DFT results

A random solid solution of WS1.256O0.744 [No. 160] was studied in r²SCAN+rVV10, where its volume equals 17 Å³ per atom.
Within HSE06, Ag2 Ba1 Ca1 Sn2 [No. 44] is found to have a volume of 28 Å³ per atom.